Simulation summary

formula; space group; method; remark; result
Fe2Ga2Te5; C2; r²SCAN+rVV10; -; "cell volume 1022 Å³; number of formula units Z 4; volume per atom 28.39 Å³"
Cs2F5Mo; P4/mmm; PBEsol; not the ground state; "cell volume 179.3 Å³; number of atoms in the cell 8"
Al4As3GaP2; Imm2; MACE-MPA-0 (machine-learned potential); -; cell volume (20 atoms) 446.1 Å³
CeLiPd6; Fm-3m; r²SCAN; -; "cell volume (Z = 4) 513.9 Å³; volume per atom 16.06 Å³"
Ca2OS; Pmmn; PBEsol; -; "cell volume 150.1 Å³; number of formula units Z 2"
SrAcPt2P2; P21; r²SCAN; -; "cell volume (12 atoms) 268.4 Å³; volume per atom 22.37 Å³"
Ag2CuLiLu4S8; Cm; PBEsol; -; "cell volume (Z = 2) 653.1 Å³; volume per atom 20.41 Å³"
A15 Mo3Ga; Pm-3n; r²SCAN; -; cell volume (8 atoms) 121.1 Å³